Formula, Space group, Functional, Cell volume (Z = 8) [Å³]
TiNi2O4, Fd-3m, r2SCAN+U, 582.4